Cs2LiGaF6 (P-3m1)
functional: r²SCAN
low-frequency dielectric constant: 7.6

C10H8Au2Br6N2 (C2/c)
functional: r2SCAN+rVV10
energy above hull (E_hull): 220 meV atom⁻¹
E_coh: 4.43 eV/atom
calculated density: 3.92 g/cm3
formation energy per atom including spin-orbit coupling: -0.081 eV/atom

neodymium phosphide (Fm-3m), substitutional Ca impurity at the Nd site (Ca_Nd), on 1 of 16 sublattice sites
functional: r²SCAN
remark: doubtful
total spin moment ms of the cell: 45.56 μ_B
largest single-site spin moment (m_max): 3.043 μ_B

FrRb(O2)2 (C2/m)
functional: r²SCAN
calculated bandgap energy: 0.33 eV

BaMgMo6S8 (P1)
functional: r2SCAN+rVV10
calculated density: 5.35 g/cm3
E_coh: 5.13 eV/atom

Cu3ZnTe4 (P-43m)
functional: r²SCAN
interband ε2 averaged over 800–2500 nm: 25

Al4P2AsSb (R3m), +3% (0001) biaxial strain
functional: TASK
calculated minimum direct energy gap: 1.790 eV

FeCoIrZn (F-43m)
functional: r²SCAN
average Fe Bader charge: 0.60 e
average Co Bader charge: 0.13 e
average Ir Bader charge: -1.11 e
average Zn Bader charge: 0.38 e

CaMg(PO4)F (C2/c), at 300 K
functional: r²SCAN
frequency at 50% cumulative lattice thermal conductivity for 100 nm grains: 154 cm^-1
frequency at 90% cumulative lattice thermal conductivity for 100 nm grains: 464 cm^-1

KNaNb2S6 (Cm)
functional: r²SCAN
formation energy from the elements: -1.20 eV/atom

SrCaMgZn (F-43m)
functional: r²SCAN
interband imaginary permittivity ε″ at 3 eV: 5.2
interband imaginary permittivity ε″ at 5 eV: 1.9

Ba2ZnZrSe5 (Cmc21)
functional: r2SCAN+rVV10 shifted to the HSE06 gap
refractive index n along [100] at λ = 589 nm: 3.15
refractive index n along [010] at λ = 589 nm: 2.97
refractive index nc at 589 nm: 2.80